formula  symmetry  method  result
Zr4GeTe4  C2/m, #12  r2SCAN+rVV10  volume of the conventional unit cell (18 atoms) 468.2 Å³; volume per atom 26.01 Å³
TaGe2  I4/mmm, #139  DFT-r2SCAN  volume of the unit cell (Z = 2) 96.54 Å³
Sr2Ga2B2O5(BO3)2  P-1, #2  DFT-r2SCAN  unit cell volume (19 atoms) 204.2 Å³
ordered In0.8Al0.2Sb  R3m, #160  DFT-PBEsol  conventional cell volume (hexagonal axes, 30 atoms) 1032 Å³
Y3Ni3Si  Cmcm, #63  DFT-r2SCAN  cell volume V (Z = 4) 517.7 Å³
Rb2BaOs2O7  I4/mmm  DFT-r2SCAN  cell volume 349.7 Å³; number of atoms in the cell 24
NaNbO3  P4mm, #99  MS0  cell volume 62.66 Å³; number of formula units Z 1
ZrTiPb2  Pmma, #51  DFT (LDA)  volume of the conventional unit cell 171.7 Å³; number of formula units Z 2
Sc3Rh2In3  Cmcm, #63  DFT-r2SCAN  unit cell volume (Z = 4) 657.0 Å³; volume per atom 20.53 Å³
CsAgH4N2  Pm, #6  PET-OMAD-S (machine-learned potential)  conventional cell volume 104.6 Å³; number of formula units Z 1; volume per atom 13.07 Å³
face-centered cubic Au  -  revPBE  unit cell volume 73.39 Å³; number of atoms in the cell 4
CoRuAl2  P4/mmm, #123  DFT-PBEsol  conventional cell volume (Z = 1) 49.17 Å³
ZrTaNb5N7  Cm, #8  DFT-PBEsol  conventional cell volume (28 atoms) 299.7 Å³
WInAl2  I4/mmm, #139  OFR2  conventional cell volume (Z = 2) 131.8 Å³
La2CoNiSe6  R-3, #148  AM05  unit cell volume (hexagonal axes, 30 atoms) 615.5 Å³; volume per atom 20.52 Å³
RuGa2Al6  P-62m, #189  DFT-HSE06  volume of the conventional unit cell 143.6 Å³; number of atoms in the cell 9